Computed values

1. TaNi2Se2S [P21/m]: r²SCAN+rVV10 exfoliation energy without dispersion correction 5 meV/Å^2